First-principles data

| Formula | Symmetry | Theory | Result |
|---|---|---|---|
| LaNiNb2O7F | P4/mmm | MACE-MPA-0 (machine-learned potential) | unit cell volume 178.9 Å³; number of formula units Z 1; volume per atom 14.91 Å³ |
| VTiRb4F10 | No. 12 | CHGNet 0.3.0 (machine-learned potential) | conventional cell volume (Z = 2) 624.8 Å³ |
| Hf4GeC3 | No. 221 | DFT (PBEsol) | volume of the conventional unit cell (8 atoms) 112.1 Å³ |
| Nb3Se2 | No. 139 | SCAN+rVV10 | unit cell volume 195.8 Å³; number of atoms in the cell 10; volume per atom 19.58 Å³ |